Q: What does LDA give for Sr2ZrPd3Sb4 (P-4m2)?
A: The density of states within about 0.2 eV of the Fermi level is 0.403 states/eV per atom.

Q: What does r2SCAN give for Ti2NbNi3 (Amm2)?
A: The density of states within about 0.2 eV of the Fermi level is 0.853 states/eV per atom.